- intermetallic YRhSn (Pnma): r2SCAN ρλ along the worst axis 28.6 ×10⁻¹⁶ Ω m²
- Cs2AgBr3Cl (Amm2): r²SCAN+rVV10 shifted to the HSE06 gap real part of the refractive index for E ∥ a at 589 nm 1.64, n_b(589 nm) 1.96, refractive index at 589 nm for light polarized along c 1.81